DFT-HSE06 run on TbOsO4 (space group P21/c) finished: mean altermagnetic splitting in HSE06 = 0.037 eV
a test of r2SCAN+U's magnetic order (no splitting calculated) run on SnV2O5 (space group C2/c) (remark: not an altermagnet) finished: mean altermagnetic splitting in HSE06 = 0.000 eV
a study of an altermagnet's splitting in HSE06 (with r2SCAN+U's k-mesh correction) run on Cr4NbW2O14 (space group P42nm) (remark: from a coarse k-mesh) finished: mean altermagnetic splitting in HSE06 = 0.191 eV
a test of r2SCAN+U+rVV10's magnetic order (no splitting calculated) run on NaVWI6 (space group P42/m) (remark: not an altermagnet, but too close in energy to one to be ranked) finished: mean altermagnetic splitting in HSE06 = 0.000 eV
a test of r2SCAN's magnetic order (no splitting calculated) run on orthorhombic Gd2TiO5 (remark: not an altermagnet) finished: mean altermagnetic splitting in HSE06 = 0.000 eV